We ran DFT (LDA) on AlB2-type WB₂ in P6/mmm, no. 191 and found that its electronic density of states near the Fermi level (within about 0.4 eV) is 0.456 states/eV per atom.